Task: estimate the DFT-r2SCAN result for RuCa₄O₆ (space group R3̄c).
Answer: density 4.25 g/cm³, energy above competing phases 15 meV/atom and cohesive energy 5.56 eV/atom

Task: estimate the r²SCAN+rVV10 result for Ge₄Te₃Se₄ (space group P1̄).
Answer: density 5.17 g/cm³, energy above competing phases 50 meV/atom and cohesive energy 3.28 eV/atom

Q: What does DFT-r2SCAN give for PtTm₃ (space group Pnma) (non-spin-polarized)?
A: The density is 11.25 g/cm³ and the states at Fermi level is 0.969 per eV per atom.

Q: What does DFT-r2SCAN give for amorphous Co₇₄Ti₅Si₇B₁₄ (remark: a learned potential made the glass)?
A: The density is 7.94 g/cm³.

Q: What does r²SCAN+D3(BJ) give for Sn₃Ta₂S₁₀ (space group P3̄m1)?
A: The density is 5.357 g/cm³, the mean distance to the nearest neighbour is 2.523 Å, the lattice constant a is 3.544 Å, the lattice constant c is 29.60 Å and the mean distance from the S site to its 3 nearest neighbours is 2.523 Å.

Task: estimate the r²SCAN+rVV10 result for amorphous Ge40Se60 (remark: a learned potential made the glass).
Answer: density 4.453 g/cm³, Young's modulus 22.164 GPa, mean coordination 2.757, mean bond length 2.407 Å and formation energy -0.180 eV/atom

Q: What does DFT-r2SCAN give for amorphous Fe₅₅Ta₁₅Ga₇B₂₃ (remark: a learned potential made the glass)?
A: The density is 9.459 g/cm³ and the formation energy is -0.020 eV/atom.

Q: What does DFT-r2SCAN give for Ga₆Cu₆Mg (space group Immm)?
A: The density is 7.48 g/cm³, the energy above competing phases is 25 meV/atom, the cohesive energy is 3.37 eV/atom and the states at Fermi level is 0.29 per eV per atom.

Q: What does DFT-r2SCAN give for Al2H (space group P42/mnm)?
A: The density is 2.60 g/cm³, the energy above competing phases is 376 meV/atom, the cohesive energy is 2.83 eV/atom and the states at Fermi level is 0.31 per eV per atom.

Task: estimate the DFT-r2SCAN result for BiSn₂In₉ (space group P4/mmm).
Answer: density 7.52 g/cm³

Q: What does DFT-r2SCAN give for V₄Ta₃Hf (space group Cmmm)?
A: The density is 11.83 g/cm³, the mean distance to the nearest neighbour is 2.713 Å, the lattice constant a is 6.366 Å, the lattice constant b is 12.76 Å, the lattice constant c is 3.197 Å and the mean distance from the V site to its 14 nearest neighbours is 2.947 Å.

Task: estimate the r²SCAN+rVV10 result for B₂TeS₂ (space group P1̄).
Answer: density 3.64 g/cm³, energy above competing phases 28 meV/atom and cohesive energy 4.62 eV/atom

Q: What does DFT-r2SCAN give for PtZn4 (space group Cm)?
A: The density is 10.32 g/cm³, the energy above competing phases is 22 meV/atom, the cohesive energy is 2.65 eV/atom and the states at Fermi level is 0.27 per eV per atom.

Task: estimate the r²SCAN+rVV10 result for amorphous 57.3TiO₂·38.5GeO₂·4.2Al₂O₃ (remark: a learned potential made the glass).
Answer: density 3.935 g/cm³, Young's modulus 95.984 GPa, mean coordination of the cations 4.941, mean bond length 1.866 Å and formation energy -2.679 eV/atom

Task: estimate the r²SCAN+rVV10 result for GaP₃N₆ (space group P4₃2₁2).
Answer: density 3.86 g/cm³, energy above competing phases -46 meV/atom and cohesive energy 4.80 eV/atom

Q: What does DFT-r2SCAN give for Ga₃Ni₂Ca (space group Cmcm)?
A: The density is 6.28 g/cm³, the energy above competing phases is -24 meV/atom, the cohesive energy is 3.83 eV/atom and the states at Fermi level is 0.48 per eV per atom.

Task: estimate the DFT-r2SCAN result for titanium monosilicide (space group P4/mmm).
Answer: density 4.409 g/cm³, mean distance to the nearest neighbour 2.718 Å, lattice constant a 2.739 Å, lattice constant c 3.812 Å and mean distance from the Si site to its 12 nearest neighbours 2.725 Å
When TiSi (FeB type, Pnma) is measured, the density is 4.34 g/cm³.

Q: What does DFT-r2SCAN give for Au₂Pd₈Cr (space group C2/m)?
A: The density is 12.8 g/cm³.

Task: estimate the DFT-r2SCAN result for IrMo₂Ge₂ (space group P4/mbm).
Answer: density 11.57 g/cm³, mean distance to the nearest neighbour 2.483 Å, lattice constant a 6.203 Å, lattice constant c 3.948 Å and mean distance from the Mo site to its 15 nearest neighbours 2.956 Å

Q: What does DFT-r2SCAN give for amorphous Fe₆₆W₁₅B₁₀C₉ (remark: a learned potential made the glass)?
A: The density is 9.828 g/cm³, the mean coordination is 11.98, the mean bond length is 2.526 Å and the formation energy is 0.201 eV/atom.

Task: estimate the r²SCAN+D4 result for Bi2Sb2S3 (space group R-3m).
Answer: density 6.42 g/cm³, energy above competing phases 35 meV/atom and states at Fermi level 0.03 per eV per atom

Task: estimate the DFT-r2SCAN result for amorphous Cu₆₈Ti₂₄N₈ (remark: a learned potential made the glass).
Answer: density 7.382 g/cm³ and formation energy -0.199 eV/atom

Q: What does DFT-r2SCAN give for GaMn₈Ti₇ (space group P4mm)?
A: The density is 6.24 g/cm³, the cohesive energy is 4.01 eV/atom and the states at Fermi level is 0.69 per eV per atom.

Q: What does DFT-r2SCAN give for ZnPd₂FeP (space group P4/nmm)?
A: The density is 8.64 g/cm³, the energy above competing phases is 78 meV/atom, the cohesive energy is 3.97 eV/atom and the states at Fermi level is 0.44 per eV per atom.